Simulation summary

orthorhombic MgAgGa (space group Pnma) by r2SCAN, for the best-conducting or the mean polarisation -> energy of the lowest plasmon for the best-conducting or the mean polarisation 11.02 eV
PaSc2Fe (space group Cmcm) by r2SCAN, for the best-conducting or the mean polarisation (remark: above a zero of ε1 at 1.83 eV that is too damped to count) -> energy of the lowest plasmon for the best-conducting or the mean polarisation 9.53 eV
Co5Ni3 (space group Cmmm) by r2SCAN, for the best-conducting or the mean polarisation (remark: above a zero of ε1 at 6.36 eV that is too damped to count) -> energy of the lowest plasmon for the best-conducting or the mean polarisation 11.98 eV